Computed values

Task: estimate the DFT-PBEsol result for HgNa2O2 (I4/mmm).
Answer: conventional cell volume (10 atoms) 154.3 Å³

Task: estimate the DFT-HSE06 result for L12 CrNi3 (Pm-3m) (remark: doubtful).
Answer: conventional cell volume (4 atoms) 45.92 Å³ and volume per atom 11.48 Å³